Simulation summary

- Pb2GeO6 (Pbcn, No. 60): DFT-r2SCAN total spin moment 0.00 μB per formula unit
- Cs2PtHg (Cmcm, No. 63): DFT-r2SCAN total spin moment 0.00 μB per formula unit
- Sr2ZrIrO6 (C2/m, No. 12): DFT-HSE06 (remark: another spin order may be lower) total spin moment 1.0 μB per formula unit
- Li3Fe5VF18 (P321, No. 150): r²SCAN+U total spin moment 20.00 μB per formula unit
- Ca2BiCl (R-3m): r²SCAN+rVV10 total spin moment 0.00 μB per formula unit
- L21 MnCu2Al: TM total spin moment 3.54 μB per formula unit
- RuIr2Co2 (R-3m, No. 166): DFT-r2SCAN (remark: another spin order may be lower) total spin moment 4.78 μB per formula unit
- Cr2Pt8P (P4/mmm): DFT-r2SCAN total spin moment 6.14 μB per formula unit
- rutile MoO2 (P4_2/mnm, No. 136): WC total spin moment 1.92 μB per formula unit
- SrAc2HfO6 (P2_1/c, No. 14): DFT-r2SCAN total spin moment 0.00 μB per formula unit
- PbNi2GeO6 (R3, No. 146): r²SCAN+U total spin moment 0.00 μB per formula unit
- Fe4PtNi (Cmmm, No. 65): DFT-PBEsol (remark: another spin order may be lower) total spin moment 11.09 μB per formula unit
- AgCu2SbS4 (I-42m, No. 121): optB86b-vdW total spin moment 0.00 μB per formula unit
- ScZr4Ge3 (I4/mcm, No. 140): DFT-r2SCAN total spin moment 0.00 μB per formula unit
- Y6In2O (Fm-3m, No. 225): DFT-r2SCAN (remark: the magnetic order is undecided) total spin moment 3.53 μB per formula unit
- K2Pt3Ge4 (I4/mmm): r²SCAN+rVV10 total spin moment 0.00 μB per formula unit
- Eu2SnSeTe2 (Immm): N12 (remark: another spin order may be lower) total spin moment 14.00 μB per formula unit
- In17Sn12 (I-43m): DFT-r2SCAN total spin moment 0.00 μB per formula unit
- PuRuB4 (Cmmm): r²SCAN-L (remark: not the ground state) total spin moment 4.63 μB per formula unit
- CsLaGeTe4 (P2_1, No. 4): r²SCAN+rVV10 total spin moment 0.00 μB per formula unit
- Mn3Fe3Ga2 (Pmmm, No. 47): DFT-r2SCAN total spin moment 0.00 μB per formula unit
- MgCdB2O5 (P1, No. 1): DFT-r2SCAN total spin moment 0.00 μB per formula unit
- FeCo4 (I4/m): DFT-r2SCAN total spin moment 10.52 μB per formula unit
- GaTi3N2 (P6_3/mmc, No. 194): DFT-r2SCAN total spin moment 0.00 μB per formula unit